Calculated properties

According to r2SCAN shifted to the HSE06 gap, triclinic AuCm3O6 (P-1, #2) has a photon energy at which the direct absorption coefficient reaches 1 μm⁻¹ of 2.86 eV, a calculated optical absorption onset relative to E_g of 0.26 eV, a photon energy at which the direct absorption coefficient reaches 10 μm⁻¹ of 3.34 eV, a direct contribution to the absorption coefficient at 589 nm of 0.00 per μm and an ideal solar cell efficiency for a 0.5 μm thick absorber with direct absorption only of 5.4 %. At the r²SCAN level, orthorhombic Mg-Co-Zn compound Mg2CoZn (Imm2, #44) shows a maximum integrated spin magnetization within an atomic sphere of 1.65 Bohr magnetons. At the r2SCAN+rVV10 level, Na3LiTh2Te6 (C2/m) shows an electric field gradient (EFG) V_zz at lithium nuclei of 0.007 ×10²¹ V/m², a Li-site field-gradient asymmetry parameter of 0.39, a modulus of the lithium nuclear quadrupole coupling e²Qq/h of 0.0063 MHz, a highest Li NQR frequency of 0.0032 MHz, an electric field gradient (EFG) V_zz at thorium nuclei of 3.11 ×10²¹ V/m² and a Th-site field-gradient asymmetry parameter of 0.07. According to r2SCAN+rVV10, anti-Ruddlesden–Popper Ba4As2O (I4/mmm, #139) has a VB1–VB2 splitting of 0.00 eV.